Cu6Ni6Sc (Immm) | r2SCAN | 3d-projected local density of states at the Fermi level per eV per scandium atom: 0.33 | 3d-projected local density of states at the Fermi level per eV per nickel atom: 0.85 | 3d-projected local density of states at the Fermi level per eV per copper atom: 0.13
YMgRh4 (F-43m) | r2SCAN | 4d-projected local density of states at the Fermi level per eV per yttrium atom: 0.28 | 4d-projected local density of states at the Fermi level per eV per rhodium atom: 0.81
TiNi9Sb2 (P4/mmm) | r2SCAN | 3d-projected local density of states at the Fermi level per eV per titanium atom: 0.52 | 3d-projected local density of states at the Fermi level per eV per nickel atom: 0.69 | 5s-projected local density of states at the Fermi level per eV per antimony atom: 0.016 | 5p-projected local density of states at the Fermi level per eV per antimony atom: 0.63
Sr6IrAu (C2/m) | r2SCAN+rVV10 | 4d-projected local density of states at the Fermi level per eV per strontium atom: 0.57 | 5d-projected local density of states at the Fermi level per eV per iridium atom: 0.15 | 5d-projected local density of states at the Fermi level per eV per gold atom: 0.022
Sc4AsP2Se (P2/m) | r2SCAN | 3d-projected local density of states at the Fermi level per eV per scandium atom: 0.38 | 4s-projected local density of states at the Fermi level per eV per arsenic atom: 0.001 | 4p-projected local density of states at the Fermi level per eV per arsenic atom: 0.067 | 3p-projected local density of states at the Fermi level per eV per phosphorus atom: 0.050 | 4p-projected local density of states at the Fermi level per eV per selenium atom: 0.050
Ni2Sn2Sr (C2/m) | r2SCAN | 4d-projected local density of states at the Fermi level per eV per strontium atom: 0.38 | 3d-projected local density of states at the Fermi level per eV per nickel atom: 0.56 | 5s-projected local density of states at the Fermi level per eV per tin atom: 0.049 | 5p-projected local density of states at the Fermi level per eV per tin atom: 0.42
Sr2MgPt (Cmcm) | r2SCAN | 4d-projected local density of states at the Fermi level per eV per strontium atom: 0.76 | 5d-projected local density of states at the Fermi level per eV per platinum atom: 0.13
Co3W (Pmmn) | r2SCAN | 5d-projected local density of states at the Fermi level per eV per tungsten atom: 0.37 | 3d-projected local density of states at the Fermi level per eV per cobalt atom: 0.68
SScY (P3m1) | r2SCAN | 4d-projected local density of states at the Fermi level per eV per yttrium atom: 0.61 | 3d-projected local density of states at the Fermi level per eV per scandium atom: 0.73 | 3p-projected local density of states at the Fermi level per eV per sulfur atom: 0.048
Ni2YbZn3 (P6/mmm) | r2SCAN | 5d-projected local density of states at the Fermi level per eV per ytterbium atom: 0.74 | 4f-projected local density of states at the Fermi level per eV per ytterbium atom: 1.01 | 3d-projected local density of states at the Fermi level per eV per nickel atom: 0.46 | 3d-projected local density of states at the Fermi level per eV per zinc atom: 0.013
BCu2S3 (Cmc21) | r2SCAN | 3d-projected local density of states at the Fermi level per eV per copper atom: 0.82 | 2p-projected local density of states at the Fermi level per eV per boron atom: 0.050 | 3p-projected local density of states at the Fermi level per eV per sulfur atom: 0.71
C7Nb10 (C2/m) | r2SCAN | 4d-projected local density of states at the Fermi level per eV per niobium atom: 0.51 | 2p-projected local density of states at the Fermi level per eV per carbon atom: 0.072
Ge8Mn2Nb9 (Pnma) | r2SCAN | 4d-projected local density of states at the Fermi level per eV per niobium atom: 0.68 | 3d-projected local density of states at the Fermi level per eV per manganese atom: 0.45 | 4s-projected local density of states at the Fermi level per eV per germanium atom: 0.013 | 4p-projected local density of states at the Fermi level per eV per germanium atom: 0.10
Al5Ba2Zn3 (P-4m2) | r2SCAN | 5d-projected local density of states at the Fermi level per eV per barium atom: 0.69 | 3d-projected local density of states at the Fermi level per eV per zinc atom: 0.011 | 3p-projected local density of states at the Fermi level per eV per aluminum atom: 0.38
AlMnRuW (F-43m) | r2SCAN | 5d-projected local density of states at the Fermi level per eV per tungsten atom: 0.15 | 3d-projected local density of states at the Fermi level per eV per manganese atom: 0.26 | 4d-projected local density of states at the Fermi level per eV per ruthenium atom: 0.11 | 3p-projected local density of states at the Fermi level per eV per aluminum atom: 0.025
B2GaIr5Sc2 (P4/mbm) | r2SCAN | 3d-projected local density of states at the Fermi level per eV per scandium atom: 0.074 | 5d-projected local density of states at the Fermi level per eV per iridium atom: 0.14 | 4s-projected local density of states at the Fermi level per eV per gallium atom: 0.004 | 4p-projected local density of states at the Fermi level per eV per gallium atom: 0.025 | 2p-projected local density of states at the Fermi level per eV per boron atom: 0.056